Compound & Space group & System & Functional & Result \\
\hline
orthorhombic Mg$_2$ZnSe$_2$S & No. 36 & F substitutional on Se & r2SCAN with HSE06 band edges & emission width at 300 K (hole capture at charge 0) 0.60 eV \\
orthorhombic Tl$_2$AgCuCl$_5$ & No. 36 & - & r2SCAN & mean field temperature 135 K; Curie Weiss temperature 133 K; magnon bandwidth 249 meV \\
CsAuCl6 & R-3 & - & PBEsol & lowest optical phonon at the zone centre (negative if imaginary) 38.24 cm⁻¹ \\
orthorhombic Hf$_4$BN$_2$ & No. 63 & - & r2SCAN & interband ε2 (3 eV) 12; interband ε2 (5 eV) 7.3 \\
rhombohedral Y$_2$LuAlS$_6$ & No. 146 & - & r2SCAN+D3(BJ) & energy of formation -2.1 eV per atom \\
tetragonal Cs$_4$Pb$_3$F$_{10}$ & No. 139 & - & r2SCAN shifted to the HSE06 gap & refractive index at 589 nm (across c) 1.70; refractive index at 589 nm (along c) 1.69 \\
orthorhombic LiV$_2$Cr$_2$Co$_2$B$_{12}$ & No. 71 & - & r2SCAN & net moment 0.0 μB per atom \\
triclinic FeGeSi$_{30}$ & No. 1 & - & r2SCAN & shear modulus 63.5 GPa; Young's modulus 156 GPa; Poisson ratio 0.23; density 2.51 g/cm³; hydrostatic bulk modulus 95.9 GPa; universal anisotropy index 0.25 \\
C10H20Br2GeS4 & P2/c & - & r2SCAN+rVV10 & elastic constant (C46) 2.7 GPa \\
hexagonal BaAg$_2$Al$_3$ & No. 191 & - & r2SCAN & field gradient Vzz (Al) 0.77 ×10²¹ V/m²; field gradient's asymmetry (Al) 0.86; quadrupole coupling size (Al) 2.75 MHz; highest NQR line (Al) 0.743 MHz \\
monoclinic Zr$_2$PdSb & No. 11 & - & r2SCAN & mean interband ε2 from 800 to 2500 nm 33 \\
cubic Cs$_2$KPuBr$_6$ & No. 225 & - & r2SCAN+rVV10 & net moment 0.5 μB per atom \\